Calculated properties

Q: What does r2SCAN meta-GGA give for antiferroelectric NaCN [Pmmn]?
A: The rms displacement at 298 K (Na, a) is 0.143 Å, the rms displacement at 298 K (Na, b) is 0.158 Å, the rms displacement at 298 K (Na, c) is 0.143 Å, the rms displacement at 298 K (C, a) is 0.214 Å, the rms displacement at 298 K (C, b) is 0.153 Å and the rms displacement at 298 K (C, c) is 0.129 Å.

Q: What does r2SCAN meta-GGA give for Pd2Sb [Cmc21]?
A: The bulk modulus is 138 GPa.

Task: estimate the GGA-PBEsol result for tetragonal MnPtHf [I4mm].
Answer: energy of formation -0.48 eV per atom

Q: What does HSE06 hybrid DFT give for monoclinic Cs₃GeTe₃ [C2/c]?
A: The theoretical band gap is 1.92 eV.